{"formula": "rock-salt SrSe", "sg": "Fm-3m", "xc": "PBEsol", "mean linear expansion coefficient α at 300 K [×10⁻⁶ K⁻¹]": 14.45, "macroscopic Grüneisen parameter at 300 K": 1.459, "heat capacity at 300 K under constant pressure [J/(mol K)]": 49.42, "third-law entropy at 298.15 K [J/(mol K)]": 81.42}
{"formula": "InBP₂", "sg": "R3m", "xc": "PBEsol", "softest optical mode frequency at q = 0 (negative if unstable) [cm⁻¹]": 81.13, "mean linear expansion coefficient α at 300 K [×10⁻⁶ K⁻¹]": 5.025, "basal-plane linear expansion coefficient α_⊥ at 300 K [×10⁻⁶ K⁻¹]": 5.017, "CTE ∥ c at 300 K [×10⁻⁶ K⁻¹]": 5.042, "macroscopic Grüneisen parameter at 300 K": 0.643, "heat capacity at 300 K under constant pressure [J/(mol K)]": 82.20}
{"formula": "LuAlCO", "sg": "P3m1", "case": "element: Al", "xc": "PBEsol, harmonic", "ratio of upper to lower edge frequency of the lowest phonon band gap (PBEsol, 1 if no gap)": 1.12, "phonon zero-point energy (ZPE) with the PBEsol functional [meV per atom]": 69.0, "vibrational contribution to the entropy at T = 298 K from DFT-PBEsol [J/(mol K)]": 74.0, "Al-projected mean phonon frequency from PBEsol [cm⁻¹]": 372, "average force constant of the Al atoms from DFT-PBEsol [N/m]": 250, "Al RMS thermal displacement per Cartesian direction at 0 K from PBEsol [Å]": 0.0441}
{"formula": "BaAgO₂Cl", "sg": "Fmmm", "xc": "PBEsol, harmonic, at constant volume", "PBEsol harmonic phonon heat capacity C_V at 298 K [J/(mol K)]": 107.0}
{"formula": "NaSbTe₂", "sg": "R-3m", "xc": "PET-OMAD-S (machine-learned potential)", "softest optical mode frequency at q = 0 (negative if unstable) [cm⁻¹]": 69.97, "mean linear expansion coefficient α at 300 K [×10⁻⁶ K⁻¹]": 27.59, "macroscopic Grüneisen parameter at 300 K": 1.891, "heat capacity at 300 K under constant pressure [J/(mol K)]": 102.56, "third-law entropy at 298.15 K [J/(mol K)]": 192.60}
{"formula": "CuBe", "sg": "Pm-3m", "xc": "PBEsol, quasi-harmonic to first order, at constant pressure, with the electrons' part, if any", "isobaric heat capacity C_p at 300 K (PBEsol) [J/(mol K)]": 42.4}
{"formula": "KYS₂", "sg": "R-3m", "xc": "PBEsol", "softest optical mode frequency at q = 0 (negative if unstable) [cm⁻¹]": 106.7, "mean linear expansion coefficient α at 300 K [×10⁻⁶ K⁻¹]": 14.98, "basal-plane linear expansion coefficient α_⊥ at 300 K [×10⁻⁶ K⁻¹]": 11.85, "CTE ∥ c at 300 K [×10⁻⁶ K⁻¹]": 21.25, "macroscopic Grüneisen parameter at 300 K": 1.359, "heat capacity at 300 K under constant pressure [J/(mol K)]": 95.08}
{"formula": "Cs₂ThBr₆", "sg": "Fm-3m", "xc": "r2SCAN+rVV10, harmonic", "upper-to-lower edge frequency ratio of the lowest phonon band gap (r2SCAN, 1 if no gap)": 1.15, "zero-point energy (ZPE) calculated with r2SCAN [meV per atom]": 15.1, "r²SCAN-calculated S_vib at 298 K [J/(mol K)]": 487.8, "harmonic heat capacity C_V at 298 K (r2SCAN) [J/(mol K)]": 220.5}
{"formula": "Heusler HfNi₂Al", "xc": "PBEsol", "softest optical mode frequency at q = 0 (negative if unstable) [cm⁻¹]": 116.5, "mean linear expansion coefficient α at 300 K [×10⁻⁶ K⁻¹]": 10.46, "macroscopic Grüneisen parameter at 300 K": 1.890, "heat capacity at 300 K under constant pressure [J/(mol K)]": 96.84, "third-law entropy at 298.15 K [J/(mol K)]": 133.20}
{"formula": "B2 ZrRu", "sg": "Pm-3m", "xc": "PET-OMAD-S (machine-learned potential)", "mean linear expansion coefficient α at 300 K [×10⁻⁶ K⁻¹]": 6.836, "macroscopic Grüneisen parameter at 300 K": 1.627, "heat capacity at 300 K under constant pressure [J/(mol K)]": 47.48, "third-law entropy at 298.15 K [J/(mol K)]": 63.02}
{"formula": "ScFeGe", "sg": "P-62m", "xc": "PET-OMat, quasi-harmonic to first order, at constant pressure, on a structure that the potential relaxed and DFT didn't", "heat capacity at constant pressure at 300 K by a learned potential [J/(mol K)]": 70.5}
{"formula": "K₂NaInAs₂", "sg": "Ibam", "xc": "PBEsol, quasi-harmonic to first order, at constant pressure, with the electrons' part, if any", "isobaric heat capacity C_p at 300 K (PBEsol) [J/(mol K)]": 150.0}
{"formula": "PtCuBe₄", "sg": "R3m", "xc": "PET-MAD, harmonic (on a structure that the potential relaxed and DFT didn't)", "ω_upper/ω_lower of the lowest phonon gap (MLIP, 1 if none)": 1.16, "vibrational zero-point energy calculated with a machine learning force field [meV per atom]": 63.2, "vibrational entropy at 298 K from a machine-learning potential [J/(mol K)]": 123.0, "harmonic vibrational heat capacity at T = 298 K using a machine-learning force field (MLFF) [J/(mol K)]": 117.0}
{"formula": "Mg₄Ag₃PdSb₄", "sg": "P-43m", "xc": "PBEsol", "mean linear expansion coefficient α at 300 K [×10⁻⁶ K⁻¹]": 15.05, "macroscopic Grüneisen parameter at 300 K": 1.799, "heat capacity at 300 K under constant pressure [J/(mol K)]": 295.2, "third-law entropy at 298.15 K [J/(mol K)]": 451.4}
{"formula": "AlBP2", "sg": "P-4m2", "xc": "PET-OMAD-S (machine-learned potential)", "mean linear expansion coefficient α at 300 K [×10⁻⁶ K⁻¹]": 4.283, "macroscopic Grüneisen parameter at 300 K": 0.716, "heat capacity at 300 K under constant pressure [J/(mol K)]": 74.88, "third-law entropy at 298.15 K [J/(mol K)]": 66.52}
{"formula": "BaLa₂PtO₅", "sg": "P4/mbm", "xc": "a learned potential, quasi-harmonic to first order, at constant pressure, on a structure that the potential relaxed and DFT didn't", "heat capacity at constant pressure at 300 K by a learned potential [J/(mol K)]": 193.5}